First-principles data

## Ba$_{2}$Pt$_{6}$AlP in R-3m, rhombohedral
DFT (r2SCAN) results
unscreened free-carrier plasma energy ħω_p: 2.21 eV
lowest of the three principal unscreened plasma energies: 1.09 eV
energy of the lowest-lying plasmon: 11.17 eV
solar absorptivity of the opaque material: 48 %
luminous transmittance of a 10 nm thick film: 26 %
hyperbolic bandwidth: 0.00 eV

## Mg$_{3}$RhZn$_{8}$ in R3m, rhombohedral
DFT (r2SCAN) results
unscreened free-carrier plasma energy ħω_p: 3.96 eV
lowest of the three principal unscreened plasma energies: 3.90 eV
energy of the lowest-lying plasmon: 13.01 eV
Q$_{LSP}$ (−ε′/ε″) at 633 nm: 0.22
solar absorptivity of the opaque material: 34 %
luminous transmittance of a 10 nm thick film: 12 %

## Y3Mg11 in Immm
DFT (r2SCAN) results
unscreened free-carrier plasma energy ħω_p: 3.66 eV
lowest of the three principal unscreened plasma energies: 3.49 eV
energy of the lowest-lying plasmon: 11.18 eV
Q$_{LSP}$ (−ε′/ε″) at 633 nm: 0.29
solar absorptivity of the opaque material: 33 %
luminous transmittance of a 10 nm thick film: 26 %

## Sr2Cu5Zn4 in Fmmm
DFT (r2SCAN) results
unscreened free-carrier plasma energy ħω_p: 4.66 eV
lowest of the three principal unscreened plasma energies: 4.20 eV
energy of the lowest-lying plasmon: 10.41 eV
Q$_{LSP}$ (−ε′/ε″) at 633 nm: 1.3
solar absorptivity of the opaque material: 27 %
luminous transmittance of a 10 nm thick film: 42 %

## MgPd2Au in Fm-3m
DFT (r2SCAN) results
unscreened free-carrier plasma energy ħω_p: 5.43 eV
Q$_{LSP}$ (−ε′/ε″) at 633 nm: 0.59
solar absorptivity of the opaque material: 36 %
luminous transmittance of a 10 nm thick film: 32 %
mean ε2 over 800–2500 nm (interband only, no Drude term): 33

## UAl in Pmma, orthorhombic
DFT (r2SCAN) results
unscreened free-carrier plasma energy ħω_p: 3.41 eV
lowest of the three principal unscreened plasma energies: 3.02 eV
energy of the lowest-lying plasmon: 15.20 eV
Q$_{LSP}$ (−ε′/ε″) at 633 nm: 0.01
solar absorptivity of the opaque material: 34 %
luminous transmittance of a 10 nm thick film: 11 %

## ordered Y$_{2}$Sn$_{0.5}$Ge$_{0.5}$N in P-6m2, hexagonal
DFT (r2SCAN) results
unscreened free-carrier plasma energy ħω_p: 3.69 eV
lowest of the three principal unscreened plasma energies: 1.21 eV
energy of the lowest-lying plasmon: 8.27 eV
Q$_{LSP}$ (−ε′/ε″) at 633 nm: 0.19
solar absorptivity of the opaque material: 45 %

## Ca$_{2}$AgZn$_{4}$Al$_{3}$ in P-4m2, tetragonal
DFT (r2SCAN) results
unscreened free-carrier plasma energy ħω_p: 6.09 eV
lowest of the three principal unscreened plasma energies: 5.78 eV
energy of the lowest-lying plasmon: 12.28 eV
Q$_{LSP}$ (−ε′/ε″) at 633 nm: 0.87
solar absorptivity of the opaque material: 30 %
luminous transmittance of a 10 nm thick film: 36 %

## LaMg4Ag2 in P42/mnm
DFT (r2SCAN) results
unscreened free-carrier plasma energy ħω_p: 3.71 eV
lowest of the three principal unscreened plasma energies: 3.34 eV
energy of the lowest-lying plasmon: 10.76 eV
Q$_{LSP}$ (−ε′/ε″) at 633 nm: 0.75
solar absorptivity of the opaque material: 30 %
luminous transmittance of a 10 nm thick film: 26 %